Simulation summary

compound  method  remark  result
Ge₀.₀₅Te₀.₁Se₀.₈₅ glass  r2SCAN+rVV10  a learned potential made the glass; this method failed its lab check; its conductivities tend to be low  Allen-Feldman thermal conductivity at 600 K 0.129 W/m-K
amorphous Sn57In22Zn11Ga10 oxide  r2SCAN+rVV10  a learned potential made the glass; this method failed its lab check; its conductivities tend to be low  Allen-Feldman thermal conductivity at 100 K 0.443 W/m-K; Allen-Feldman thermal conductivity at 150 K 0.593 W/m-K; Allen-Feldman thermal conductivity at 200 K 0.697 W/m-K; Allen-Feldman thermal conductivity at 250 K 0.770 W/m-K; Allen-Feldman thermal conductivity at 400 K 0.883 W/m-K; Allen-Feldman thermal conductivity at 500 K 0.917 W/m-K
In₀.₅₇Zn₀.₂₉Al₀.₁₄O₁.₃₅ glass  r2SCAN+rVV10  a learned potential made the glass; this method failed its lab check; its conductivities tend to be low  Allen-Feldman thermal conductivity at 600 K 0.882 W/m-K
amorphous La50Nb37Ta13 oxide  r2SCAN+rVV10  a learned potential made the glass; this method failed its lab check; its conductivities tend to be low  Allen-Feldman thermal conductivity at 600 K 0.809 W/m-K
La₀.₃₉Hf₀.₃₃Zr₀.₂₈O₁.₈₁ glass  r2SCAN+rVV10  a learned potential made the glass; this method failed its lab check; its conductivities tend to be low  Allen-Feldman thermal conductivity at 600 K 0.902 W/m-K
silicon-nitrogen-hydrogen glass (60 at.% Si, 13 at.% N and 27 at.% H, ρ = 1.966 g/cm³)  r2SCAN+rVV10  a learned potential made the glass; this method failed its lab check; its conductivities tend to be low  Allen-Feldman thermal conductivity at 100 K 0.310 W/m-K; Allen-Feldman thermal conductivity at 150 K 0.406 W/m-K; Allen-Feldman thermal conductivity at 200 K 0.463 W/m-K; Allen-Feldman thermal conductivity at 250 K 0.498 W/m-K; Allen-Feldman thermal conductivity at 400 K 0.548 W/m-K; Allen-Feldman thermal conductivity at 500 K 0.562 W/m-K
Ge₀.₀₆As₀.₁Te₀.₇₆Se₀.₀₈ glass  r2SCAN+rVV10  a learned potential made the glass; this method failed its lab check; its conductivities tend to be low  Allen-Feldman thermal conductivity at 600 K 0.138 W/m-K
amorphous Hf83Si17 oxide  r2SCAN+rVV10  a learned potential made the glass; this method failed its lab check; its conductivities tend to be low  Allen-Feldman thermal conductivity at 100 K 0.387 W/m-K; Allen-Feldman thermal conductivity at 150 K 0.531 W/m-K; Allen-Feldman thermal conductivity at 200 K 0.640 W/m-K; Allen-Feldman thermal conductivity at 250 K 0.720 W/m-K; Allen-Feldman thermal conductivity at 400 K 0.852 W/m-K; Allen-Feldman thermal conductivity at 500 K 0.894 W/m-K